DFT results

KPt5(CN)11 (P1, triclinic) was studied in r2SCAN, where its total spin moment equals 0.00 μB per formula unit.